Simulation summary

compound  space group  system  method  remark  result
Ag2SiSe2S  Cmc2_1, no. 36  -  r2SCAN  -  hole mass (harmonic mean over directions) 0.916 m_e
GaAl4As2P3  I-4m2  -  TM  -  hole mass (harmonic mean over directions) 0.329 m_e
BaZrN2  P4/nmm  +1.5% uniaxial strain along [001]  PBEsol  -  hole mass (harmonic mean over directions) 0.460 m_e; energy relative to the unstrained cell 1.079 meV/atom; uniaxial stress, positive in tension 1.366 GPa
HgGaAlTe3Se  P1, no. 1  -  r2SCAN  -  hole mass (harmonic mean over directions) 0.284 m_e; highest zone-centre vibration of the computed cell 338.5 cm⁻¹
barium strontium tin sulfide BaSr3Sn2S8  C2, no. 5  -  PBEsol  -  hole mass (harmonic mean over directions) 0.683 m_e; shear modulus (Hill average) 16.18 GPa; Young's modulus (Hill average) 41.24 GPa; highest zone-centre vibration of the computed cell 351.0 cm⁻¹; energy of mixing from Sr2SnS4 and Ba2SnS4 in the Ama2 structure 2.467 meV/atom; Poisson's ratio (Hill average) 0.274
silver gold aluminum sulfide AgAuAl2S4  P3m1, no. 156  2 + 2 superlattice  r2SCAN  doubtful  hole mass (harmonic mean over directions) 1.209 m_e
rhombohedral BiFeO3  R3c  +1.8% shear strain between [1-100] and [11-20]  HSE06  doubtful  hole mass (harmonic mean over directions) 1.737 m_e
BaAg2SiSe2S2  Fmm2  -  AM05  -  hole mass (harmonic mean over directions) 0.457 m_e
CdHg2Zn2S5  R3m  -  PBEsol+D3(BJ)  -  hole mass (harmonic mean over directions) 0.209 m_e
Ga5PAs4  Imm2, no. 44  -  PBEsol  -  hole mass (harmonic mean over directions) 0.109 m_e; shear modulus (Hill average) 45.09 GPa; Young's modulus (Hill average) 112.0 GPa; Poisson's ratio (Hill average) 0.241; Vickers hardness (empirical estimate) 6.809 GPa
RbFeO6I  P312, no. 149  -  SCAN  doubtful  hole mass (harmonic mean over directions) 3.615 m_e
BiInF4  C2/c  -  PBEsol  -  hole mass (harmonic mean over directions) 1.071 m_e; shear modulus (Hill average) 10.87 GPa; Young's modulus (Hill average) 25.11 GPa; Poisson's ratio (Hill average) 0.155; longitudinal speed of sound in a polycrystal 2.182 km/s
Cs2Ag2HfSe3S  P1, no. 1  -  r2SCAN  doubtful  hole mass (harmonic mean over directions) 0.843 m_e
carbon dioxide (CO2)  Pnma, no. 62  -  r2SCAN+D3(BJ)  -  hole mass (harmonic mean over directions) 3.674 m_e
beryllium copper bromide BeCu2Br4  I-42m, no. 121  -  PBEsol  -  hole mass (harmonic mean over directions) 1.039 m_e; shear modulus (Hill average) 13.49 GPa; Young's modulus (Hill average) 35.12 GPa; elastic constant C11 40.06 GPa; elastic constant C12 18.82 GPa; elastic constant C13 26.86 GPa
Sb4TeSe3Br4  P3m1, no. 156  -  r2SCAN+D3(BJ)  -  hole mass (harmonic mean over directions) 0.857 m_e
Ba2YNbO6  Fm-3m  +2.4% biaxial strain in the (001) plane  TPSS  doubtful  hole mass (harmonic mean over directions) 1.489 m_e
rubidium sodium lithium sulfide RbNaLi2S2  P4mm, no. 99  -  LDA  -  hole mass (harmonic mean over directions) 1.019 m_e
thallium indium chloride TlInCl6  C2, no. 5  -1.2% biaxial strain in the (001) plane  mBEEF  doubtful  hole mass (harmonic mean over directions) 2.495 m_e
lanthanum yttrium copper oxide La2YCu3O6  C2/m, no. 12  -  r2SCAN+D3(BJ)-ATM  doubtful  hole mass (harmonic mean over directions) 2.316 m_e
SrCaNCl  P63mc  -  PBEsol  doubtful  hole mass (harmonic mean over directions) 2.802 m_e
sodium lithium tin fluoride NaLiSn2F6  R3, no. 146  -  r2SCAN  doubtful  hole mass (harmonic mean over directions) 2.647 m_e; shear modulus (Hill average) 9.15 GPa; Young's modulus (Hill average) 24.23 GPa; elastic constant C11 43.69 GPa; elastic constant C12 25.14 GPa
ScSbO4  Cmmm, no. 65  -  WC  -  hole mass (harmonic mean over directions) 1.611 m_e
LaBrClI  P-1, no. 2  2 + 2 superlattice  SCAN+rVV10  -  hole mass (harmonic mean over directions) 1.344 m_e